DFT results

CaMo2As2 (I4/mmm) by DFT-LDA => volume of the conventional unit cell 189.6 Å³, number of atoms in the cell 10, volume per atom 18.96 Å³
Mg2Sc6NO (Fm-3m) by SevenNet-0 (machine-learned potential) => unit-cell volume 724.4 Å³, number of atoms in the cell 40, volume per atom 18.11 Å³
lanthanum yttrium scandium oxide La3YSc4O12 (Pm) by r2SCAN meta-GGA => conventional cell volume (20 atoms) 261.4 Å³
Ta-W compound TaW (Cmm2) by DFT (PBEsol) => volume of the unit cell (Z = 6) 198.4 Å³